DFT results

Q: What does r2SCAN give for the Ca-Pt-Ag-Al compound Ca2Pt3AgAl4 (P-4m2)?
A: The unscreened plasma energy of the conduction electrons is 4.71 eV, the lowest of the three principal unscreened plasma energies is 3.72 eV, the energy of the lowest plasmon mode is 13.53 eV, the localized surface plasmon resonance quality factor −ε_1/ε_2 at 633 nm is 1.3, the fraction of incident sunlight absorbed by an opaque specimen is 27 % and the daylight transmittance of a 10 nm film is 36 %.